Calculations on ordered Mg0.6Cd0.4O (Immm, orthorhombic) with PET-OMAD-S (machine-learned potential) yield a unit-cell volume (20 atoms) of 217.6 Å³.